Simulation summary

Crystal, Space group, Functional, Result
Sn₂Si₃, Cm, PET-OMat-S (machine-learned potential), unit cell volume 518.8 Å³; number of formula units Z 4
KNaAl₂H₈, R3̄m, r²SCAN, unit cell volume (hexagonal axes) 489.2 Å³; number of formula units Z 3; volume per atom 13.59 Å³
Hg2As3Cl, C2/c, r2SCAN+rVV10, unit cell volume (24 atoms) 592.6 Å³
α-sodium trioxovanadate(V), -, LDA, volume of the unit cell (40 atoms) 522.0 Å³; volume per atom 13.05 Å³